- GeMo2Te5 in P3m1: rev-vdW-DF2 mass per unit volume 7.05 g/cc, E_compound − E_competing phases 69 meV/atom, density of states at the Fermi level 0.05 per eV per atom
- hexagonal RbAgS in No. 187: r2SCAN+rVV10 mass per unit volume 4.72 g/cc, E_compound − E_competing phases 9 meV/atom, cohesive energy per atom 3.13 eV per atom